First-principles data

* zinc monoselenide: GGA-PBE unit-cell volume 190.3 Å³, number of atoms in the cell 8, volume per atom 23.79 Å³
* Ba3CaSn2Sb4 [C2]: GGA-PBEsol unit-cell volume 665.1 Å³, number of formula units Z 2
* cubic double perovskite WMnSr₂O₆: LDA (remark: doubtful) unit-cell volume (Z = 4) 451.4 Å³, volume per atom 11.29 Å³
* stannite SnHgCu₂S₄: PBEsol+D3(BJ) unit-cell volume (16 atoms) 325.2 Å³
* Sn₄Au₂Y₃ [No. 12]: r²SCAN unit-cell volume (18 atoms) 457.9 Å³
* RuNi3Ge2 [P4mm]: PET-OMat-S (machine-learned potential) unit-cell volume (6 atoms) 77.18 Å³
* NdCs₃Cl₆ [No. 57]: r2SCAN+rVV10 unit-cell volume 2839 Å³, number of formula units Z 8
* Al₃GaP₃As [No. 38]: MACE-MPA-0 (machine-learned potential) unit-cell volume 341.8 Å³, number of atoms in the cell 16